First-principles data

crystal  symmetry  theory  Raman shift of the strongest line [1/cm]  percentage of the total Raman spectral area in the strongest line  Raman efficiency dS/dΩ of the most intense line [×10⁻⁹ per cm per sr]  sum of the scattering efficiencies of all Raman lines [×10⁻⁹ per cm per sr]  average electronic dielectric constant
CdGaPS  R3m, #160  r2SCAN  340  41  280  680  7.48
Cd2MgSe4Zn  I-4, #82  r²SCAN+rVV10 and r²SCAN  70  38  170  450  5.77
PtSnS  Pca21  r2SCAN  313  29  9200  32000  16.94
Ag2AlSbS4  P1  r2SCAN  265  13  1900  14000  7.44
Ca2ZnAsP  Cmc21  r2SCAN  120  17  420  2500  8.80
Na3O5Re  P3_121, #152  r2SCAN  893  35  210  600  3.00
HgMg2Se3  Cc, #9  r²SCAN+rVV10 and r²SCAN  53  33  500  1500  5.60
AgCN (silver cyanide)  R3m, #160  r²SCAN+rVV10 and r²SCAN  2211  75  850  1100  3.61
CaAlTaO5  C2/c  r2SCAN  443  17  48  280  3.66
S3SeSnSr2  Ama2, #40  r²SCAN+rVV10 and r²SCAN  333  36  1500  4400  5.00
BCu2GaS4  I-4, #82  r2SCAN  338  38  1800  4700  7.51
Sr2Ta2O7 (strontium pyrotantalate)  Cmc2_1, #36  r2SCAN  829  26  240  890  4.12